Simulation summary

compound; space group; functional; magnetic moment [μB/formula unit]
tetragonal LaThAs₂S₂; P4mm; DFT-PBE; 0.00